Q: What does MACE-MPA-0+D3(BJ) (machine-learned potential) give for Mg₂AsPSe₆ (R3)?
A: The shear modulus (Hill average) is 15.08 GPa, the Young's modulus (Hill average) is 38.07 GPa, the highest zone-centre vibration of the computed cell is 418.8 cm⁻¹, the energy of mixing from MgPSe3 and MgAsSe3 in the R-3 structure is 8.509 meV/atom and the Poisson's ratio (Hill average) is 0.262.

Task: estimate the DFT-r2SCAN result for the lithium ruthenium fluoride LiRuF₆ (R3̄).
Answer: field gradient Vzz (Li) -0.016 ×10²¹ V/m², field gradient's asymmetry (Li) 0.00, quadrupole coupling size (Li) 0.016 MHz, highest NQR line (Li) 0.008 MHz, field gradient Vzz (Ru) -0.40 ×10²¹ V/m² and field gradient's asymmetry (Ru) 0.11

Task: estimate the DFT-r2SCAN result for the strontium zinc neptunium sulfide Sr₂ZnNpS₅ (Cmc2₁).
Answer: electron mass (along a) 4.3 m_e

Q: What does DFT-r2SCAN give for CaLaRh5As2 (P4/mmm)?
A: The resistivity times mean free path along worst axis is 24.1 ×10⁻¹⁶ Ω m².

Task: estimate the PET-OMAD-S (machine-learned potential) result for the potassium lead iridium hydride KPbIrH₆ (P3m1).
Answer: elastic constant C11 48.48 GPa, elastic constant C12 19.59 GPa, elastic constant C13 -0.14 GPa, elastic constant C33 8.43 GPa and elastic constant C44 -12.80 GPa

Q: What does DFT-r2SCAN give for PbHf(AsO4)2 (C2/m)?
A: The electrons per atom (filled shells, Pb 6s) is 1.9, the band centre from the valence band top (filled shells, Pb 6s) is -4.96 eV, the electrons per atom (filled shells, Pb 6p) is 0.7, the band centre from the valence band top (filled shells, Pb 6p) is -2.84 eV, the electrons per atom (filled shells, Hf 5d) is 1.7 and the band centre from the valence band top (filled shells, Hf 5d) is -3.74 eV.

Q: What does DFT-r2SCAN give for LiInP₂O₇ (P2₁)?
A: The powder d is 0.17 pm/V, the largest d with pump and harmonic polarised alike is 0.23 pm/V and the Miller ratio is 0.041 pm/V.

Task: estimate the DFT-r2SCAN result for AgAu7In2Sn2 (I4/mmm).
Answer: states at Fermi level with spin-orbit coupling 0.34 per eV per atom

Q: What does DFT-r2SCAN give for the Sr-Pt-Ga-Sn compound Sr₂Pt₂GaSn₃ (Cm)?
A: The permittivity at 633 nm (ε1) is 1.3 and the permittivity at 633 nm (ε2) is 14.

Task: estimate the r2SCAN+U result for the indium molybdenum oxide In₃MoO₇ (P2₁).
Answer: field gradient Vzz (Mo) 8.27 ×10²¹ V/m², field gradient's asymmetry (Mo) 0.73, quadrupole coupling size (Mo) 4.40 MHz and highest NQR line (Mo) 1.22 MHz

Q: What does DFT-r2SCAN give for TeO₂ (C2) (at 300 kelvin)?
A: The median free path (heat carriers) is 3.3 nm, the median speed (heat carriers) is 2.0 km/s and the median lifetime (heat carriers) is 1.7 ps.

Q: What does DFT-r2SCAN give for CaSc2O4 (Pnma)?
A: The calculated band gap is 4.03 eV.